Calculated properties

Crystal, Space group, Functional, Result
ordered Mg0.5Cd0.5Se0.5S0.5, "P3m1, No. 156", r2SCAN+rVV10, shortest Mg–S bond length 2.49 Å; shortest Cd–S bond length 2.54 Å; shortest Mg–Se bond length 2.57 Å
CaYAgTe3, "P21/m, No. 11", r2SCAN+rVV10, shortest Ag–Te bond length 2.79 Å; shortest Y–Te bond length 3.06 Å; shortest Ca–Te bond length 3.22 Å
VSi2, I4/mmm, r²SCAN, shortest V–Si bond length 2.55 Å
BaW6O18, C2/m, r2SCAN+U, shortest W–O bond length 1.89 Å; shortest Ba–O bond length 2.83 Å
VFe2B4, Immm, r²SCAN, minimum B–B interatomic distance 1.73 Å; shortest Fe–B bond length 2.12 Å; shortest V–B bond length 2.27 Å
BiSnIrO6, "P-31c, No. 163", r²SCAN, shortest Ir–O bond length 1.97 Å; shortest Sn–O bond length 2.07 Å; shortest Bi–O bond length 2.37 Å
YTi2Al20, Fd-3m, r²SCAN, shortest Ti–Al bond length 2.58 Å; minimum Al–Al interatomic distance 2.70 Å; shortest Y–Al bond length 3.15 Å
Fr2ZnPb, "Cmcm, No. 63", r²SCAN, shortest Zn–Pb bond length 2.66 Å; shortest Fr–Zn bond length 3.93 Å
AuInSe2, I-42m, r2SCAN+rVV10, shortest Au–Se bond length 2.42 Å; shortest In–Se bond length 2.65 Å
La6CoCl11, "P42/n, No. 86", r2SCAN+rVV10, shortest La–Co bond length 2.41 Å; shortest La–Cl bond length 2.78 Å
Rb3Tb2TmTe6, "C2/m, No. 12", r2SCAN+rVV10, shortest Tm–Te bond length 3.06 Å; shortest Tb–Te bond length 3.10 Å; shortest Rb–Te bond length 3.60 Å
BaPdPuS3, P21/m, r²SCAN, shortest Pd–S bond length 2.41 Å; shortest Pu–S bond length 2.72 Å; shortest Ba–S bond length 3.12 Å